{"compound": "FeCo6", "space_group": "C2/m", "method": "r2SCAN, harmonic", "top of the phonon spectrum by r2SCAN [cm⁻¹]": 305, "lowest phonon among the waves that double the cell (negative if imaginary) by r2SCAN [cm⁻¹]": 109, "ratio of the lowest phonon gap's upper edge to its lower (1 if there is no gap) by r2SCAN": 1, "harmonic heat capacity per volume at 298 K by r2SCAN [MJ/(m³·K)]": 3.413}